Calculated properties

We ran r2SCAN + SOC on orthorhombic AsPdY [#62] (remark: The undoped crystal's own electrons and holes change the coefficient by 10 μV/K or more up to 10¹⁹ per cm³ at 300 K, up to 10²⁰ at 600 K and up to 10²⁰ at 900 K, and the second set's often at heavier doping and lower temperature too. Those values, of which some even have their sign reversed, hang on the gap, and on giving electrons and holes the same relaxation time. r2SCAN can close a real gap. HSE06 gives these bands a gap of 0.02 eV) and found that its thermoelectric power of the undoped crystal parallel to the a axis at 300 K is 8 μV K⁻¹, its thermoelectric power of the undoped crystal parallel to the a axis at 600 K is -59 μV K⁻¹, its thermoelectric power of the undoped crystal parallel to the a axis at 900 K is -73 μV K⁻¹, its S_b (undoped, 300 K) is 31 μV K⁻¹, its S_b (undoped, 600 K) is 22 μV K⁻¹ and its S_b (undoped, 900 K) is 12 μV K⁻¹.
When anticotunnite Mg2Si is calculated with r2SCAN + SOC (remark: The undoped crystal's own electrons and holes change the coefficient by 10 μV/K or more up to 10²¹ per cm³ at 300 K, up to 10²¹ at 600 K and up to 10²¹ at 900 K, and the second set's often at heavier doping and lower temperature too. Those values hang on the overlap, and on giving electrons and holes the same relaxation time. r2SCAN can close a real gap), the intrinsic S at 300 K is 7 μV K⁻¹, the intrinsic S at 600 K is 10 μV K⁻¹ and the intrinsic S at 900 K is 10 μV K⁻¹.
When cubic HPd3Tl [#221] is calculated with HSE06 + SOC, the intrinsic S at 300 K is 8 μV K⁻¹, the intrinsic S at 600 K is 15 μV K⁻¹ and the intrinsic S at 900 K is 22 μV K⁻¹.
When BaNiC2 [Amm2] is calculated with HSE06 + SOC, the intrinsic S at 600 K is 70 μV K⁻¹ and the intrinsic S at 900 K is 25 μV K⁻¹.
We ran r2SCAN + SOC on monoclinic NbO2 [#14] (remark: The undoped crystal's own electrons and holes change the coefficient by 10 μV/K or more up to 10¹⁸ per cm³ at 300 K, up to 10²⁰ at 600 K and up to 10²¹ at 900 K, and the second set's often at heavier doping and lower temperature too. Those values, of which some even have their sign reversed, hang on the gap, and on giving electrons and holes the same relaxation time. r2SCAN usually makes a gap too narrow. HSE06 gives these bands a gap of 0.99 eV) and found that its thermopower S at 300 K (undoped, direction of third-highest electrical conductivity) is -360 μV K⁻¹, its thermopower S at 600 K (undoped, direction of third-highest electrical conductivity) is -310 μV K⁻¹ and its thermopower S at 900 K (undoped, direction of third-highest electrical conductivity) is -250 μV K⁻¹.
When monoclinic LaPdScSe3 [#11] is calculated with r2SCAN + SOC (remark: The undoped crystal's own electrons and holes change the coefficient by 10 μV/K or more up to 10²⁰ per cm³ at 300 K, up to 10²⁰ at 600 K and up to 10²⁰ at 900 K, and the second set's often at heavier doping and lower temperature too. Those values, of which some even have their sign reversed, hang on the overlap, and on giving electrons and holes the same relaxation time. r2SCAN can close a real gap. HSE06 gives these bands a gap of 0.21 eV), the Seebeck coefficient S of the undoped material in its most conductive direction at 300 K is 18 μV K⁻¹, the Seebeck coefficient S of the undoped material in its most conductive direction at 600 K is 5 μV K⁻¹, the Seebeck coefficient S of the undoped material in its most conductive direction at 900 K is -16 μV K⁻¹, the thermopower S at 300 K (undoped, direction of second-highest electrical conductivity) is -71 μV K⁻¹, the thermopower S at 600 K (undoped, direction of second-highest electrical conductivity) is -81 μV K⁻¹ and the thermopower S at 900 K (undoped, direction of second-highest electrical conductivity) is -93 μV K⁻¹.
When tetragonal Ag2MgSe4Ti [#82] is calculated with r2SCAN + SOC (remark: The undoped crystal's own electrons and holes change the coefficient by 10 μV/K or more up to 10¹⁸ per cm³ at 900 K, and the second set's often at heavier doping and lower temperature too. Those values hang on the gap, and on giving electrons and holes the same relaxation time. r2SCAN usually makes a gap too narrow. HSE06 gives these bands a gap of 2.02 eV), the thermoelectric power of the undoped crystal parallel to the a axis at 600 K is -10 μV K⁻¹, the thermoelectric power of the undoped crystal parallel to the a axis at 900 K is -35 μV K⁻¹, the thermoelectric power of the undoped crystal parallel to the c axis at 600 K is 226 μV K⁻¹ and the thermoelectric power of the undoped crystal parallel to the c axis at 900 K is 22 μV K⁻¹.
When tetragonal Ag2CdSe4Sn [#121] is calculated with HSE06 + SOC, the thermoelectric power of the undoped crystal parallel to the a axis at 600 K is -406 μV K⁻¹, the thermoelectric power of the undoped crystal parallel to the a axis at 900 K is -262 μV K⁻¹, the thermoelectric power of the undoped crystal parallel to the c axis at 600 K is -430 μV K⁻¹ and the thermoelectric power of the undoped crystal parallel to the c axis at 900 K is -284 μV K⁻¹.
When hexagonal AsK3 [#194] is calculated with HSE06 + SOC, the thermoelectric power of the undoped crystal parallel to the a axis at 600 K is -486 μV K⁻¹, the thermoelectric power of the undoped crystal parallel to the a axis at 900 K is -315 μV K⁻¹, the thermoelectric power of the undoped crystal parallel to the c axis at 600 K is -478 μV K⁻¹ and the thermoelectric power of the undoped crystal parallel to the c axis at 900 K is -311 μV K⁻¹.
When rhombohedral GeSeSn4Te4 [#160] is calculated with r2SCAN + SOC (remark: The undoped crystal's own electrons and holes change the coefficient by 10 μV/K or more up to 10¹⁸ per cm³ at 300 K, up to 10¹⁹ at 600 K and up to 10²⁰ at 900 K, and the second set's often at heavier doping and lower temperature too. Those values, of which some even have their sign reversed, hang on the gap, and on giving electrons and holes the same relaxation time. r2SCAN usually makes a gap too narrow. HSE06 gives these bands a gap of 0.17 eV), the intrinsic S at 300 K is -27 μV K⁻¹ and the intrinsic S at 600 K is -47 μV K⁻¹.
When hexagonal BeSiZr [#194] is calculated with r2SCAN + SOC (remark: The undoped crystal's own electrons and holes change the coefficient by 10 μV/K or more up to 10²¹ per cm³ at 300 K, up to 10²¹ at 600 K and up to 10²¹ at 900 K, and the second set's often at heavier doping and lower temperature too. Those values, of which some even have their sign reversed, hang on the overlap, and on giving electrons and holes the same relaxation time. HSE06 gives these bands no gap), the thermoelectric power of the undoped crystal parallel to the a axis at 300 K is -19 μV K⁻¹, the thermoelectric power of the undoped crystal parallel to the a axis at 600 K is -14 μV K⁻¹, the thermoelectric power of the undoped crystal parallel to the a axis at 900 K is -10 μV K⁻¹, the thermoelectric power of the undoped crystal parallel to the c axis at 300 K is -9 μV K⁻¹, the thermoelectric power of the undoped crystal parallel to the c axis at 600 K is -17 μV K⁻¹ and the thermoelectric power of the undoped crystal parallel to the c axis at 900 K is -24 μV K⁻¹.
When orthorhombic BaSn2Sr3 [#26] is calculated with r2SCAN + SOC (remark: The undoped crystal's own electrons and holes change the coefficient by 10 μV/K or more up to 10¹⁹ per cm³ at 600 K and up to 10²⁰ at 900 K, and the second set's often at heavier doping and lower temperature too. Those values, of which some even have their sign reversed, hang on the gap, and on giving electrons and holes the same relaxation time. r2SCAN usually makes a gap too narrow), the intrinsic S at 300 K is -307 μV K⁻¹, the intrinsic S at 600 K is -221 μV K⁻¹ and the intrinsic S at 900 K is -195 μV K⁻¹.